Calculated properties

Cu2 Fe1 Mn1 N2 Ni4 (I4/mmm) by MACE-MPA-0 (machine-learned potential) (remark: not the ground state) -> volume of the unit cell 216.3 Å³, number of formula units Z 2
ordered GeZr₀.₅Ti₀.₅O₄ (C222) by PBEsol -> unit cell volume 281.9 Å³, number of atoms in the cell 24, volume per atom 11.75 Å³
Ir3 Si5 (P2₁/c) by HSE06 -> unit cell volume (64 atoms) 933.8 Å³
Bi1 O8 Pr2 V1 (I4̄m2) by r²SCAN -> cell volume 386.6 Å³, number of atoms in the cell 24, volume per atom 16.11 Å³
Al1 Ga2 Ni3 (P3̄m1) by PBEsol -> cell volume (Z = 1) 70.82 Å³, volume per atom 11.80 Å³
Ti2VS4Te2 (C2/m) by rev-vdW-DF2 -> unit cell volume 380.8 Å³, number of atoms in the cell 18
Co2 Ir1 O4 (P3̄m1) by r2SCAN+U -> cell volume (Z = 1) 76.23 Å³
Y4CS3 (Cmmm) by r2SCAN+rVV10 -> unit cell volume (Z = 2) 319.4 Å³, volume per atom 19.96 Å³
Bi4 O11 Pb1 Ta2 Te1 (Ima2) by r²SCAN -> unit cell volume 1195 Å³, number of formula units Z 4
Zr2AgCu (P4/mmm) by SOGGA -> volume of the unit cell 70.33 Å³, number of formula units Z 1, volume per atom 17.58 Å³
RuSe2 (Pnnm) by MACE-MPA-0 (machine-learned potential) -> cell volume V (6 atoms) 113.4 Å³
Ca2NF (I41/amd) by PBEsol -> cell volume V (Z = 4) 240.2 Å³